Calculated properties

crystal	space group	case	method	result
MnMoO4	Cmcm	-	r²SCAN+U	modulus of the molybdenum nuclear quadrupole coupling e²Qq/h 1.73 MHz; max. NQR freq. (Mo) 0.496 MHz
KSr3(CO3)4	R32	-	r2SCAN	DOS at E<sub>F</sub> 0.62 per eV per atom
Mo-Cr-Ni-Rh compound MoCrNiRh	Pmmm, no. 47	-	r2SCAN	modulus of the chromium nuclear quadrupole coupling e²Qq/h 4.91 MHz; max. NQR freq. (Cr) 2.58 MHz; main component V<sub>zz</sub> of the EFG tensor at Ni 0.65 ×10²¹ V/m²; EFG asymmetry parameter η at the Ni site 0.59; modulus of the nickel nuclear quadrupole coupling e²Qq/h 2.53 MHz; max. NQR freq. (Ni) 1.34 MHz
β-Si<sub>3</sub>N<sub>4</sub>	P6<sub>3</sub>/m, no. 176	Al at the Si position neighboring Hf at the Si position	HSE06	μ<sub>spin</sub>(q = 0) 1 μB; μ<sub>spin</sub>(q = -1) 0 μB
Sn(PF<sub>6</sub>)F	P1, no. 1	Cu interstitial	HSE06	(3+/2+) charge transition level above the VBM 0.42 eV; (3+/2+) charge transition level below the CBM 5.82 eV; (2+/+) charge transition level above the VBM 1.57 eV; (2+/+) charge transition level below the CBM 4.67 eV; (+/−) charge transition level above the VBM 4.31 eV; (+/−) charge transition level below the CBM 1.94 eV
shandite-type Pd<sub>3</sub>Tl<sub>2</sub>S<sub>2</sub>	-	-	PBEsol + spin-orbit coupling	transition temperature T<sub>c</sub> calculated with μ* set to 0.10 0.16 K; transition temperature T<sub>c</sub> calculated with μ* set to 0.16 0.00 K
Sr2MgPbTe4	P2/m	-	PBEsol	direction-averaged hole mass m<sub>h</sub> (harmonic mean) 0.921 m_0; G<sub>Hill</sub> 22.29 GPa; Young's modulus (Voigt–Reuss–Hill average) 56.53 GPa; Hill-averaged Poisson ratio 0.268; v<sub>L</sub> (polycrystal) 3.492 km/s
Zr-Pt-In compound Zr<sub>5</sub>Pt<sub>2</sub>In<sub>4</sub>	Pbam, no. 55	-	r2SCAN	compression modulus 119 GPa